Simulation summary

When Ru$_2$Ir$_2$Co$_5$Pt in C2/m is calculated with DFT (PBEsol), the average bond length from Ir to its 12 closest atoms is 2.594 angstrom.